Calculated properties

Calculations on Pm3̄m Cu₃Au(100) grown on P4/mmm CoPt(001), coincidence cell 2 with r²SCAN+rVV10 yield an ideal work of separation of 4.47 J m-2, a d_min (film–substrate) of 2.50 Å and a V_CPD of 0.0191 eV. Calculations on Fm3̄m CrN(100) grown on Fm3̄m RbCl(100) with r²SCAN+rVV10 yield an ideal work of separation of 0.39 J m-2, a d_min (film–substrate) of 2.66 Å and an interface dipole potential step ΔV of 1.01 eV. Calculations on I4/mmm TiH₂(101) grown on Fm3̄m Ac(110) with r²SCAN+rVV10 yield an ideal work of separation of 1.40 J m-2, a d_min (film–substrate) of 2.49 Å and a V_CPD of 1.39 eV. Calculations on R3̄m B(112̄0) grown on Fm3̄m HfO₂(110) with r²SCAN+rVV10 yield an ideal work of separation of 3.09 J m-2, a d_min (film–substrate) of 1.43 Å and an interface dipole potential step ΔV of 1.02 eV.